crystal, space group, case, theory, surface electron affinity [eV]
(10-1)-oriented C14H18O12S2Zn surface, P-1, "top layer O (out of CH2O2S), then H2O (out of H4O), 2 H (out of H4O), CH2OS (out of CH2O2S) and C, from the bulk band edges", HSE06 hybrid DFT, 3.7